Calculated properties

Calculations on ordered Mg0.2Zn0.8S0.8Te0.2 (No. 160) with PET-MAD-S 1.6 (machine-learned potential) yield a unit cell volume (hexagonal axes) of 656.5 Å³, a number of atoms in the cell of 30 and a volume per atom of 21.88 Å³.
With DFT (r2SCAN), we obtain for TmSc3O6 (No. 2) a conventional cell volume (20 atoms) of 248.8 Å³ and a volume per atom of 12.44 Å³.
Calculations on Mn2O(AsO4) (C2/c) with r2SCAN+U yield a volume of the unit cell of 385.6 Å³ and a number of atoms in the cell of 32.
With revPBE, we obtain for BaSrTiPbO6 (No. 8) a conventional cell volume (Z = 2) of 290.3 Å³.
Calculations on Y2ScRh3Ni6 (No. 12) with PET-OMat-S (machine-learned potential) yield a unit cell volume (24 atoms) of 349.7 Å³ and a volume per atom of 14.57 Å³.
Calculations on KAgBrI (No. 160) with MACE-MPA-0+D3(BJ) (machine-learned potential) yield a unit cell volume (hexagonal axes, 12 atoms) of 379.5 Å³.
With hybrid DFT (HSE06), we obtain for GaB4NP4 (No. 160) a volume of the unit cell (hexagonal axes, 30 atoms) of 356.8 Å³ and a volume per atom of 11.89 Å³.
Calculations on cubic perovskite RbCdF3 with DFT (PBEsol) yield a volume of the conventional unit cell (Z = 1) of 86.26 Å³.
With DFT (r2SCAN), we obtain for MoSi3 (No. 139) a unit-cell volume of 245.4 Å³, a number of atoms in the cell of 16 and a volume per atom of 15.34 Å³.
With DFT (r2SCAN), we obtain for La2O3 (No. 220) a conventional cell volume (Z = 8) of 636.4 Å³.
With DFT (r2SCAN), we obtain for Ba2Sc2Cu13 (No. 156) a cell volume of 337.3 Å³, a number of formula units Z of 1 and a volume per atom of 19.84 Å³.
Calculations on TbB3O6 (Pbcn) with DFT (r2SCAN) yield a unit cell volume of 390.8 Å³ and a number of formula units Z of 4.
With r2SCAN+rVV10, we obtain for FeMnCo2Pt8 (No. 162) a volume of the unit cell of 171.1 Å³, a number of formula units Z of 1 and a volume per atom of 14.26 Å³.
With MACE-MPA-0 (machine-learned potential), we obtain for LaAgGa2Al (No. 119) a unit cell volume of 208.0 Å³, a number of formula units Z of 2 and a volume per atom of 20.80 Å³.
Calculations on Mo4GaGeC2 (No. 187) with DFT (r2SCAN) yield a cell volume of 106.2 Å³ and a number of formula units Z of 1.
With DFT (r2SCAN), we obtain for CdS (P63mc) a conventional cell volume of 406.2 Å³ and a number of formula units Z of 8.
Calculations on CaLu2ZrO6 (No. 146) with MACE-MPA-0+D3(BJ) (machine-learned potential) yield a unit-cell volume (hexagonal axes, 30 atoms) of 407.3 Å³ and a volume per atom of 13.58 Å³.
With optB88-vdW, we obtain for Ag2Al2SeS3 (No. 5) a unit cell volume of 359.2 Å³ and a number of formula units Z of 2.
With r2SCAN+D3(BJ)-ATM, we obtain for La4AgIn (No. 123) a volume of the conventional unit cell of 183.8 Å³ and a number of atoms in the cell of 6.
With r2SCAN+U+rVV10, we obtain for CuSb2F8 (C2/m) a unit-cell volume (Z = 2) of 329.6 Å³.
With DFT (PBEsol), we obtain for ZnIn2GeAs4 (No. 121) a conventional cell volume (Z = 2) of 404.5 Å³ and a volume per atom of 25.28 Å³.
With DFT (r2SCAN), we obtain for Zn2SiO4-IV a conventional cell volume (Z = 8) of 644.6 Å³.
With DFT (PBEsol), we obtain for Ba2CuTeO6 (No. 12) a volume of the conventional unit cell of 563.6 Å³ and a number of formula units Z of 4.
With DFT (PBEsol), we obtain for MgCdAg2 (P4/mmm) a cell volume V of 71.54 Å³, a number of formula units Z of 1 and a volume per atom of 17.89 Å³.